At the r2SCAN meta-GGA level, Ru₂MgO₆ (space group P4₂/mnm) shows a Ru 4d PDOS per atom integrated over occupied states of 5.6, an occupied Ru 4d band center relative to the valence band maximum of -4.47 eV, an O 2p PDOS per atom integrated over occupied states of 4.9 and an occupied O 2p band center relative to the valence band maximum of -3.76 eV. At the r2SCAN+rVV10 level, UCs₂Te₄ (space group I4/mmm) shows a Cs 5p PDOS per atom integrated over occupied states of 6.0, an occupied Cs 5p band centre relative to EF of -8.50 eV, a U 6d PDOS per atom integrated over occupied states of 2.9, a U 5f PDOS per atom integrated over occupied states of 2.9, an occupied U 5f band centre relative to EF of -1.05 eV and a Te 5s PDOS per atom integrated over occupied states of 1.7.